Simulation summary

With r²SCAN, we obtain for Ta5Ge3 (I4/mcm, tetragonal) a conventional cell volume of 527.0 Å³ and a number of formula units Z of 4.
Calculations on B2Al2N3As (Pmm2, orthorhombic) with HSE yield a conventional cell volume (Z = 1) of 78.76 Å³ and a volume per atom of 9.845 Å³.
Calculations on B5P2AsSb2 (C2, monoclinic) with PET-MAD-S 1.6 (machine-learned potential) yield a conventional cell volume (Z = 2) of 286.7 Å³ and a volume per atom of 14.33 Å³.
Calculations on Ti2MnRh (Fm-3m, cubic) with r²SCAN yield a conventional cell volume (16 atoms) of 221.3 Å³.
With GGA-PBE, we obtain for zinc blende CuCl (F-43m, cubic) a conventional cell volume (8 atoms) of 160.5 Å³.
Calculations on Al2B4N5As (R3, rhombohedral) with DFT-LDA yield a conventional cell volume (hexagonal axes, 36 atoms) of 319.2 Å³.
With r²SCAN, we obtain for Nb5Cu (P4/mmm) a conventional cell volume of 101.8 Å³ and a number of atoms in the cell of 6.
With r²SCAN, we obtain for LaMn2B2 (I4/mmm, tetragonal) a conventional cell volume of 145.5 Å³ and a number of formula units Z of 2.
With PET-MAD-S 1.6+D3(BJ) (machine-learned potential), we obtain for double perovskite K2AgSbCl6 a conventional cell volume of 1161 Å³ and a number of atoms in the cell of 40.
Calculations on TaNb2W (P4/mmm) with r²SCAN yield a conventional cell volume (4 atoms) of 69.64 Å³ and a volume per atom of 17.41 Å³.
Calculations on ordered Zr0.5Hf0.5O2 (P21, monoclinic) with DFT-LDA yield a conventional cell volume (12 atoms) of 134.5 Å³.
Calculations on wolframite-type GaTaO4 (P2/c, monoclinic) with PET-OMAD-S (machine-learned potential) yield a conventional cell volume of 127.4 Å³ and a number of atoms in the cell of 12.
With r²SCAN+rVV10, we obtain for K2FeGeTe4 (I-42m, tetragonal) a conventional cell volume (16 atoms) of 505.8 Å³.
With r²SCAN+rVV10, we obtain for CuAuTe3 (P3m1, trigonal) a conventional cell volume of 129.3 Å³, a number of formula units Z of 1 and a volume per atom of 25.86 Å³.
Calculations on W3Mo (P-1, triclinic) with EAM (force field) yield a conventional cell volume of 127.0 Å³ and a number of formula units Z of 2.
Calculations on VCr2SiB5 (Pmm2, orthorhombic) with r²SCAN yield a conventional cell volume (Z = 1) of 80.91 Å³ and a volume per atom of 8.990 Å³.
Calculations on AgAuO2 (Pmmm, orthorhombic) with PET-OMAD-S (machine-learned potential) yield a conventional cell volume (Z = 1) of 59.36 Å³.
With r²SCAN, we obtain for CaAu2 (Imma) a conventional cell volume (12 atoms) of 268.3 Å³ and a volume per atom of 22.36 Å³.
With SevenNet-l3i5 (machine-learned potential), we obtain for In2GaAlO6 (R3) a conventional cell volume (hexagonal axes, 30 atoms) of 330.9 Å³.
Calculations on La6NiAs2 (P-62m) with r²SCAN+rVV10 yield a conventional cell volume (9 atoms) of 247.5 Å³.
With r²SCAN, we obtain for Li4GeCO6 (C2, monoclinic) a conventional cell volume of 234.3 Å³ and a number of formula units Z of 2.
Calculations on Sc2Hf6AsP3 (Amm2, orthorhombic) with r²SCAN yield a conventional cell volume (24 atoms) of 440.4 Å³ and a volume per atom of 18.35 Å³.
Calculations on InGa3Sb2As2 (R3m, rhombohedral) with HISS yield a conventional cell volume (hexagonal axes, 24 atoms) of 641.7 Å³.
With r²SCAN, we obtain for ZnWMoN4 (R3m, rhombohedral) a conventional cell volume (hexagonal axes, Z = 3) of 202.9 Å³ and a volume per atom of 9.660 Å³.
Calculations on LaCuP2 (I-4m2, tetragonal) with GGA-PBEsol yield a conventional cell volume of 149.2 Å³, a number of atoms in the cell of 8 and a volume per atom of 18.65 Å³.
With MACE-MPA-0 (machine-learned potential), we obtain for LaLuTi2O6 (P4/mmm, tetragonal) a conventional cell volume of 119.3 Å³ and a number of formula units Z of 1.
Calculations on Ba2Zn4AlGaPb2 (Amm2) with HSE yield a conventional cell volume (20 atoms) of 503.3 Å³ and a volume per atom of 25.17 Å³.
With GGA-PBEsol, we obtain for BaSr3Cd4Sb4Br4 (Pm) a conventional cell volume of 510.2 Å³, a number of atoms in the cell of 16 and a volume per atom of 31.89 Å³.
Calculations on HfV3C2N2 (Pmmm, orthorhombic) with r²SCAN yield a conventional cell volume of 78.12 Å³ and a number of formula units Z of 1.
With PET-OMat-S (machine-learned potential), we obtain for Al a conventional cell volume of 65.70 Å³, a number of atoms in the cell of 4 and a volume per atom of 16.42 Å³.
Calculations on Mg4ZnSTe4 (P1, triclinic) with r²SCAN yield a conventional cell volume of 301.6 Å³ and a number of atoms in the cell of 10.
Calculations on Ba2In3Ge (R-3m, rhombohedral) with SCAN+rVV10 yield a conventional cell volume (hexagonal axes) of 517.2 Å³ and a number of atoms in the cell of 18.